Simulation summary

According to r2SCAN+rVV10, FeTaSe4 (space group Pmn2_1) has a calculated E_gap with SO coupling of 0.00 eV.
According to hybrid DFT (HSE06), CaIn8Bi6 (space group R-3) has a calculated E_gap with SO coupling of 0.00 eV.